When the (112) surface of Pd2B2O (No. 139) is calculated with PBE, the surface energy is 1.0 J/m².

When the (011) surface of TaAlO4 (No. 13) is calculated with r2SCAN, the surface energy is 1.3 J/m².

We ran r2SCAN on the (10-12) surface of PdBaAs (No. 194) and found that its surface energy is 0.7 J/m².

When the (010) surface of TaAlN2O (No. 9) (6.1 Å film) is calculated with MACE-MPA-0+D3(BJ) (machine-learned potential), the surface energy is 1.6 J/m².

When the (111) surface of Mg2CeGe2 (No. 123) is calculated with r2SCAN, the surface energy is 0.9 J/m².

We ran MACE-MPA-0 (machine-learned potential) on the (010) surface of MnP-type PtGe (No. 62) (9.2 Å film) and found that its surface energy is 1.1 J/m².

We ran r2SCAN+rVV10 on the (111) surface of La2SnSb3 (P-4m2) and found that its surface energy is 0.6 J/m².

We ran r2SCAN on the (103) surface of Pt4PdSi (No. 140) and found that its surface energy is 1.5 J/m².

When the (010) surface of GaAl2As2P (Cm) (4.0 Å film) is calculated with AM05 (remark: doubtful: it includes the strain energy of another functional's geometry), the surface energy is 0.6 J/m².

We ran PBEsol on the (001) surface of TiO2 (No. 62) (9.0 Å film) and found that its surface energy is 0.8 J/m². As measured, TiO2 (rutile, P42/mnm) has a mean surface energy of 2.2 J/m² (anhydrous surface).

We ran PET-OMat-S (machine-learned potential) on the (110) surface of Mo2WTa (No. 225) (4.5 Å film) and found that its surface energy is 2.7 J/m².

We ran PBEsol on the (11-20) surface of CuCo (No. 187) (6.1 Å film) and found that its surface energy is 2.3 J/m².

We ran RPBE on the (001) surface of GeO2 (I41/amd) (4.6 Å film) (remark: doubtful: it includes the strain energy of another functional's geometry) and found that its surface energy is 1.4 J/m².

We ran r2SCAN on the (0001) surface of NbAsSeS (R-3m) and found that its surface energy is 0.1 J/m².

When the (010) surface of Al2Ga2Sr (No. 12) (6.6 Å film) is calculated with PBE (remark: doubtful: it includes the strain energy of another functional's geometry), the surface energy is 0.7 J/m².

When the (100) surface of CsCl-type OsHf is calculated with PBE, the surface energy is 2.7 J/m².

We ran SevenNet-l3i5 (machine-learned potential) on the (0001) surface of alpha-quartz SiO2 (10.9 Å film) and found that its surface energy is 2.2 J/m². When SiO2 (quartz, P3121) is measured, the mean surface energy is 0.78 J/m² (powder).

When the (11-1) surface of Ir2Lu5 (No. 15) is calculated with r2SCAN, the surface energy is 1.3 J/m².

When the (010) surface of PdSeS (P21/c) (11.5 Å film) is calculated with PBE (remark: doubtful: it includes the strain energy of another functional's geometry), the surface energy is 0.5 J/m².

When the (210) surface of RhBiS (No. 198) is calculated with r2SCAN+rVV10, the surface energy is 1.2 J/m².

We ran PBE on the (010) surface of ordered PtSe0.5Te1.5 (No. 8) (4.0 Å film) (remark: doubtful: it includes the strain energy of another functional's geometry) and found that its surface energy is 0.5 J/m².

We ran PW91 on the (110) surface of Au4Cr (No. 87) (13.8 Å film) (remark: doubtful: it includes the strain energy of another functional's geometry) and found that its surface energy is 1.0 J/m².

When the (100) surface of RhLaGe3 (No. 107) (6.7 Å film) is calculated with PBE, the surface energy is 0.9 J/m².

We ran PBE on the (10-11) surface of Zn2Th (No. 191) and found that its surface energy is 1.0 J/m².